According to r2SCAN+rVV10, RbPbBr$_3$ (space group Cmcm) has a M$_{tot}$ per f.u. of 0.00 Bohr magnetons.
At the LDA level, MnGe$_2$SeTe$_2$ (space group P3m1) (remark: not the ground state) shows a net magnetic moment of 5.00 μB per formula unit.
According to r2SCAN+rVV10, GaAl$_4$Sb$_5$ (space group Imm2) has a net moment per formula unit of 0.00 μB.
According to r2SCAN+rVV10, CsLiCdTe$_2$ (space group I$\bar{4}$m2) has a net magnetisation of 0.00 μB per formula unit.
At the r²SCAN level, HoMnSn$_2$ (space group Pbam) (remark: 4f moments left out; the magnetic order is undecided) shows a M$_{tot}$ per f.u. of 3.71 Bohr magnetons.
According to r²SCAN, La$_2$NiCu$_2$ (space group C2/m) has a magnetic moment of 0.00 μB per formula unit.
According to r²SCAN, K$_2$MoO$_3$S (space group C2/m) has a magnetic moment of 0.00 μB/formula unit.
At the HSE level, LaMoO4 (space group I41/a) shows a total magnetic moment per formula unit of 0.00 μB.
At the r²SCAN level, Ce2AuN2Br (space group P21/m) shows a M$_{tot}$ per f.u. of 0.00 Bohr magnetons.
At the GGA-PBE level, L12 Pt3Fe (space group Pm-3m) (remark: not the ground state) shows a net magnetic moment of 4.17 μB per formula unit.
At the WC level, MnHg (space group Pm$\bar{3}$m) shows a magnetic moment of 0.00 μB per formula unit.
According to HSE, NaLiSO4 (space group I-4) has a magnetic moment per formula unit of 0.00 μB.